According to r2SCAN+D4, LiCuS (R$\bar{3}$m) has a net moment of 0.00 μB/formula unit.

At the DFT (r2SCAN) level, NiNa2Mn2O6 (R3) (remark: another spin order may be lower) shows a net magnetic moment of 2.00 μB per formula unit.

According to DFT (r2SCAN), Na$_{4}$Nb$_{2}$SbAsO$_{12}$ (C2) has a net magnetic moment of 0.00 μB per formula unit.

According to DFT (r2SCAN), HgBeF$_{4}$ (I4$_{1}$/a) has a magnetic moment of 0.00 μB per formula unit.

According to DFT (PBEsol), Sc3TiW6Si8 (P21) has a magnetic moment per formula unit of 0.00 μB.

At the r2SCAN+rVV10 level, Ba$_{3}$Ge$_{4}$Se (I4/mcm) shows a total spin moment of 0.00 μB per formula unit.

At the DFT-LDA level, MnPtNi2 (I-4m2) (remark: not the ground state) shows a magnetic moment of 3.35 μB per formula unit.

According to DFT (PBE), Fe$_{3}$Co$_{2}$Pt (P4/mmm) (remark: another spin order may be lower) has a magnetic moment of 12.11 μB/formula unit.

According to r2SCAN+rVV10, C$_{16}$H$_{20}$CoN$_{14}$ (P$\bar{1}$) has a net moment per formula unit of 3.00 μB.

According to DFT (r2SCAN), NaFeS$_{2}$ (Cm) has a total magnetic moment of 0.00 μB/formula unit.

At the DFT (r2SCAN) level, RuZn$_{6}$ (Fm$\bar{3}$m) shows a total magnetic moment per formula unit of 0.00 μB.

At the r2SCAN+rVV10 level, RbNa$_{2}$P (Pmmn) shows a net moment m per formula unit of 0.00 μB.